Computed values

We ran r2SCAN+rVV10 on KTc2O2F9 (P2/c) and found that its electric field gradient (EFG) Vzz at potassium nuclei is -0.24 ×10²¹ V/m², its EFG asymmetry parameter η at the K site is 0.25, its abs(CQ) for K is 0.356 MHz, its highest pure quadrupole resonance frequency of potassium is 0.180 MHz, its electric field gradient (EFG) Vzz at technetium nuclei is 19.2 ×10²¹ V/m² and its EFG asymmetry parameter η at the Tc site is 0.06.

We ran r2SCAN with HSE06 band edges on F on O's site in Ba2LaNbO6 (C2/m) (site 4i at 0.27 0 0.2) (remark: further charges may be stable) and found that its no. of unpaired e⁻ (charge +1) is 0.00 and its no. of unpaired e⁻ (charge 0) is 1.

When SrFeSbO5 (C2/c) is calculated with r2SCAN+U and HSE06, the high-frequency dielectric constant is 3.70, the ε_ion is 7.60, the n is 1.92, the n_max − n_min is 0.107, the sub-gap reflectivity R is 0.100 and the electronic contribution to the polarizability is 12.4 Å³ per formula unit.

When CoGe2 (Fm-3m) is calculated with LAK, the mean density of states in a window of roughly ±0.4 eV centred on EF is 0.537 states/eV per atom.

We ran r2SCAN on HfTiCoIr (F-43m) and found that its magnetization M is 0.44 Bohr magnetons per atom.

We ran r2SCAN on La3Mg7In4 (C2/m) and found that its cell volume per atom is 26.4 Å³/atom.

We ran r2SCAN+rVV10 on amorphous Si0.91Zr0.09O1.02N0.65 (remark: a learned potential made the glass) and found that its minimum thermal conductivity κ_min at 300 K from the Cahill model is 1.3 W m-1 K-1, its high-temperature k_min from the Cahill model is 1.6 W m-1 K-1, its compressional wave velocity is 7.34 km/s and its transverse acoustic velocity is 4.22 km/s.

We ran r2SCAN on a (01-15) slab of AuGaO2 (R-3m) (a half layer of Au termination above O) and found that its surface energy σ is 1.15 J/m².

We ran r2SCAN on a (1 1 1) slab of Ba3Ge5 (Cmcm) (Ba termination above Ba and BaGe2) and found that its outward displacement of the outermost Ba atoms relative to the slab centre is -0.29 Å.

When W3Cu2Al3 (P3m1) is calculated with EAM (force field), the lowest optical phonon frequency at Γ (imaginary shown as negative) is 62.72 cm⁻¹.

When BaYCuO3 (Cmcm) is calculated with r2SCAN, the cell volume per atom is 17.0 Å³/atom.

We ran r2SCAN on Hf3FeIr2 (Cmmm) and found that its Hf-5d N(EF) per eV per Hf atom is 0.44, its Fe-3d N(EF) per eV per Fe atom is 0.40 and its Ir-5d N(EF) per eV per Ir atom is 0.56.

We ran r2SCAN on La3NiBSe7 (P63) and found that its E_form is -1.56 eV/atom.

We ran r2SCAN+rVV10 with HSE06 band edges on P_{Se} in GeAsSe (C2/m) (optimal growth conditions for forming the defect) and found that its defect formation energy E^f for a mid-gap Fermi level is 0.85 eV.

When Sc7Pd2TeSe (Imm2) is calculated with r2SCAN, the 5p-projected electron count per Te site in the occupied bands is 4.6, the occupied Te 5p band centre relative to EF is -4.29 eV, the 4p-projected electron count per Se site in the occupied bands is 4.7 and the occupied Se 4p band centre relative to EF is -4.98 eV.

We ran HSE06 on ZrTiInN (P63mc) and found that its calculated Eg is 0.00 eV.

When Ru_{Ti} in Ruddlesden-Popper distrontium titanate (substituted fraction x = 1/5) is calculated with HSE06 (remark: doubtful: it includes the strain energy of another functional's geometry), the ΔE_sub is 6.58 eV.

When Hf2TiN2 (Pnma) is calculated with r2SCAN, the interband part of Im ε(ω) at a photon energy of 0.5 eV is 54, the interband part of Im ε(ω) at a photon energy of 0.75 eV is 35, the interband part of Im ε(ω) at a photon energy of 1 eV is 31, the interband part of Im ε(ω) at a photon energy of 1.25 eV is 29, the interband part of Im ε(ω) at a photon energy of 1.5 eV is 27 and the interband part of Im ε(ω) at a photon energy of 2 eV is 17.

When V3Cr2Au (P4/mmm) is calculated with r2SCAN, the Curie transition temperature is 1510 K, the magnetic transition temperature (MFA) is 2260 K, the Curie-Weiss temperature θCW is -3710 K and the magnon energy bandwidth is 762 meV.

We ran G0W0 with spin-orbit coupling on Be3Al6GeSi2N12 (Pc) and found that its calculated Eg is 6.64 eV.

When migration of the W interstitial in disilicon dinitride oxide (Cmc21) (orthorhombic, doubly positive, unpaired electrons: 2) is calculated with r2SCAN (remark: If the spin changes on the way, to 4 unpaired electrons, the barrier in r2SCAN could be as low as 0.76 eV; If the spin changes on the way, to 4 unpaired electrons, the barrier in HSE06 could be as low as 0.77 eV), the migration barrier along [0 0 1] is 0.97 eV.

When V4GaC3 (P63/mmc) is calculated with r2SCAN, the single-crystal elastic constant C11 is 484 GPa, the single-crystal elastic constant C12 is 118 GPa, the single-crystal elastic constant C13 is 130 GPa, the single-crystal elastic constant C33 is 414 GPa and the single-crystal elastic constant C44 is 179 GPa.

We ran r2SCAN on Rb2KNbOF5 (I4mm) and found that its magnetization M is 0.10 Bohr magnetons per atom.

We ran r2SCAN+rVV10 on CsCeCdS3 (Cmcm) and found that its me* (DOS) is 23 mₑ, its NC (300 K) is 2.8e+21 cm⁻³, its gap to the next-higher conduction band in the same spin channel is 0.00 eV, its density-of-states mass md* for holes is 29 mₑ, its effective density of states in the valence band at 300 K is 4e+21 cm⁻³ and its ΔE to next VB (same spin) is 0.00 eV.